Calculated properties

[r²SCAN+U] trigonal Np2SrRb3O9 [P3m1]: absolute difference between majority- and minority-spin VBM energies = 0.00 eV, energy separation between the spin-up and spin-down conduction band minima = 0.06 eV
[DFT-r2SCAN] tetragonal GaRh5La2B2 [P4/mbm]: λ at the reflectance dip = 740 nm, dip reflectance = 42 %
[DFT-r2SCAN] tetragonal CrFeCuSe4 [P4122]: modulus of rigidity (G) = 31.0 GPa, E-modulus = 81.8 GPa, Poisson's ratio = 0.32, crystal density = 5.94 g cm⁻³, bulk modulus (K) = 75.5 GPa, elastic anisotropy index Aᵁ = 0.04
[GW (G0W0 from HSE06)] monoclinic InAlGaN3 [Cc]: median photon energy of the optical transitions = 8.819 eV
[r²SCAN+rVV10] I4122 CdAs2(100) on R-3c InBO3(10-14): work of separation per unit area = 0.72 J m⁻², shortest nearest-neighbor distance across the interface = 2.22 Å, potential step due to the interface dipole = -0.48 eV
[DFT-r2SCAN] monoclinic AlZn2Au6 [C2/m]: theoretical electronic band gap Eg with SOC included = 0.00 eV
[r²SCAN+rVV10] monoclinic C9H8AgN5O3S2 [P21]: 11 component of the elastic stiffness tensor in Voigt notation = 19.4 GPa, 12 component of the elastic stiffness tensor in Voigt notation = 9.6 GPa, 13 component of the elastic stiffness tensor in Voigt notation = 12.5 GPa, 22 component of the elastic stiffness tensor in Voigt notation = 31.4 GPa, 23 component of the elastic stiffness tensor in Voigt notation = 17.2 GPa, 33 component of the elastic stiffness tensor in Voigt notation = 26.8 GPa
[DFT-r2SCAN] Mg/a-HfSiO4 interface (remark: a learned potential made the glass; this method failed a lab check: effective work function on HfO₂): effective gate work function φm,eff = 3.624 eV
[DFT-r2SCAN] VGaAl2 [I4/mmm]: modulus of rigidity (G) = 106 GPa, E-modulus = 251 GPa, Poisson's ratio = 0.18, crystal density = 5.03 g cm⁻³, bulk modulus (K) = 132 GPa, elastic anisotropy index Aᵁ = 0.33
[DFT-r2SCAN] ZrTaSb [I4/mmm]: middle principal plasma frequency normalised by the highest = 1, α_sol (flat surface) = 46 %, daylight transmittance at a film thickness of 10 nm = 22 %, localized surface plasmon resonance quality factor −ε1/ε2 at 633 nm = 0.00, reflectance (633 nm) = 55 %, polarization contrast in reflectance at 633 nm = 2 points
[DFT-r2SCAN] tetragonal Pd2BaAs2 [I4/mmm]: rms atomic displacement of barium per Cartesian direction at 0 K = 0.037 Å, rms atomic displacement of palladium per Cartesian direction at 0 K = 0.041 Å, rms atomic displacement of arsenic per Cartesian direction at 0 K = 0.042 Å
[r²SCAN+rVV10] cubic Zr6NiBr15 [Im-3m]: N(EF) = 0.41 per eV per atom
[AFQMC on cohesion (against r²SCAN)] orthorhombic SrSi6N8 [Imm2]: cohesive energy correction ΔE_coh from AFQMC = 0.06 eV/atom
[r²SCAN + spin-orbit coupling] triclinic C4H7N8NaO3 [P-1], electrons in the conduction band: highest power factor normalised by the relaxation time at room temperature = 7.2 ×10¹⁰ W/(m K² s), highest power factor normalised by the relaxation time at 600 K = 9.7 ×10¹⁰ W/(m K² s), highest power factor normalised by the relaxation time at 900 K = 11 ×10¹⁰ W/(m K² s)
[DFT-r2SCAN] YZr2N3 [P-3m1], spin-orbit: if heavy: r2SCAN resistivity of a square wire of width 8 nm at room temperature, including any spin-orbit correction = 30.0 μΩ·cm
[DFT-HSE06] tetragonal Ba5Sb2OSe [P4/mmm], (001)-oriented surface, Ba termination above Sb, from the bulk band edges: conduction band minimum below the vacuum level = 2.10 eV
[DFT-r2SCAN] Li3CrH2O2 [Cmmm]: average Bader charge of Li = 0.89 e, average Bader charge of Cr = 1.63 e, average Bader charge of O = -1.45 e, average Bader charge of H = -0.69 e
[r²SCAN+rVV10] monoclinic C17H15N3O3 [Cc]: a-axis electron effective mass = 3.4 m₀, conduction-band effective mass along b = 5.7 m₀
[DFT-r2SCAN] ferroelectric lithium niobate, interchange of one Li atom and one Nb atom, charge: 0: ΔE for site exchange of a nearby atom pair = 1.86 eV
[DFT-HSE06] InAl2P2Sb [I-4m2]: theoretical minimum direct band gap = 1.647 eV
[r²SCAN+U] rhombohedral UCsCl6 [R-3m]: NN U–Cl separation = 2.53 Å, NN Cs–Cl separation = 3.99 Å
[r²SCAN+rVV10] hexagonal Ru(0001) with an α-Ti3SiC2(0001) overlayer, lattice match 2: work of separation per unit area = 5.48 J m⁻², shortest nearest-neighbor distance across the interface = 2.46 Å, work function difference (film minus the substrate) = -0.313 eV
[DFT-PBEsol] rhombohedral Al7P2AsSb4 [R3m]: softest optical mode frequency at q = 0 (negative if unstable) = 32.64 cm-1, mean κ_lat (T = 300 K) = 21.88 W/(m·K), κL perpendicular to c at room temperature = 24.03 W/(m·K), κl,avg (300 K, no isotope scattering) = 22.14 W/(m·K)
[r²SCAN+rVV10] hexagonal cesium magnesium chloride [P63/mmc]: rms atomic displacement of cesium per Cartesian direction at 298 K = 0.166 Å, rms atomic displacement of magnesium per Cartesian direction at 298 K = 0.130 Å, rms atomic displacement of chlorine per Cartesian direction at 298 K = 0.139 Å